DFT results

Compound  Symmetry  Method  Real part of the dielectric function at 633 nm  ε2 at 633 nm
IrYCa  No. 216  r2SCAN meta-GGA  -7.8  11
Zn6PtMg2  No. 12  r2SCAN meta-GGA  -13  24
Pt2Rh4Zr2B  No. 139  r2SCAN meta-GGA  11  23
ScO  No. 176  r2SCAN meta-GGA  1.5  7.0
FeMn2B2  No. 127  r2SCAN meta-GGA  -5.6  23
B2 RhSm  -  r2SCAN meta-GGA  -2.5  13
RhFeCr  No. 107  r2SCAN meta-GGA  -6.1  39
IrMg2Sc3  No. 65  r2SCAN meta-GGA  -4.3  20
CdLiK2F6  No. 225  r2SCAN meta-GGA  1.4  0.53
GaZnBa  No. 187  r2SCAN meta-GGA  -6.8  9.2
Ga2Au4Cu  No. 166  r2SCAN meta-GGA  -15  5.9
AlCoSc  No. 189  r2SCAN meta-GGA  5.6  23
AgPdRh2Mg4  No. 166  r2SCAN meta-GGA  -7.6  15
Tl3AgBa2  No. 8  r2SCAN meta-GGA  -2.7  19
Co5Mn2V  No. 139  r2SCAN meta-GGA  -1.2  38
SrYPd2P2  P-3m1  r2SCAN meta-GGA  -0.04  16
MgCa2  No. 139  r2SCAN meta-GGA  -9.3  4.5
RuLa3Te2  No. 139  r2SCAN+rVV10  10  4.4
AuTa14S2  No. 148  r2SCAN meta-GGA  2.6  28
Au2Sr2Sb  No. 12  r2SCAN+rVV10  6.1  13
Zn2Au9Ca3  No. 71  r2SCAN meta-GGA  -12  14
IrNb2Te6  No. 12  r2SCAN+rVV10  5.8  8.0
Au2Y3La  No. 26  r2SCAN meta-GGA  -3.9  18
CaPd4Sn12  Im-3  r2SCAN meta-GGA  -8.9  30
AuRhMg4  No. 12  r2SCAN meta-GGA  -4.3  15
Ba2AuZn4Ga3  P-4m2  r2SCAN meta-GGA  -8.1  21
Ru2Y2B2C  No. 12  r2SCAN meta-GGA  6.1  18
AuPd2Te3  No. 164  r2SCAN meta-GGA  -12  30
Ca2La6CoRu  Fm-3m  r2SCAN meta-GGA  -1.5  14
Sc4Ru3Al  P4/mmm  r2SCAN meta-GGA  2.3  18
Sn2Rh2Sc  No. 59  r2SCAN meta-GGA  2.2  15
Sn4PdRh2  No. 166  r2SCAN meta-GGA  -0.50  13